DFT results

SevenNet-0 (machine-learned potential) run on B2 RhAl (Pm-3m) finished: unit cell volume (2 atoms) = 27.12 Å³, volume per atom = 13.56 Å³
DFT (r2SCAN) run on rock-salt PbSe (Fm-3m) finished: cell volume V = 235.7 Å³, number of formula units Z = 4
BLYP run on Y3Ir2Pd (P4/mmm) finished: unit cell volume (6 atoms) = 129.2 Å³
DFT (r2SCAN) run on Ir3Fe (P6_3/mmc) (remark: not the ground state; doubtful) finished: cell volume = 110.7 Å³, number of formula units Z = 2
DFT-LDA run on ZnPb2Te3 (P-3m1) finished: unit cell volume = 170.5 Å³, number of formula units Z = 1
optB88-vdW run on sellaite (MgF2) finished: cell volume = 67.80 Å³, number of atoms in the cell = 6, volume per atom = 11.30 Å³
r2SCAN+rVV10 run on Fe2AgCsTe4 (P2) finished: cell volume (Z = 1) = 281.5 Å³, volume per atom = 35.19 Å³
DFT (PBEsol) run on Cu3Co (P6_3/mmc) finished: volume of the unit cell (Z = 2) = 89.11 Å³, volume per atom = 11.14 Å³
r2SCAN+rVV10 run on BeSbF5 (Pnma) finished: volume of the unit cell (Z = 4) = 419.7 Å³
Stillinger-Weber (force field) run on CdHg2Te3 (P3m1) finished: unit-cell volume (Z = 1) = 202.7 Å³
DFT (r2SCAN) run on ZrOSe (Pnma) finished: unit-cell volume = 221.6 Å³, number of atoms in the cell = 12
DFT (r2SCAN) run on MoY2N3 (Immm) finished: conventional cell volume = 162.8 Å³, number of atoms in the cell = 12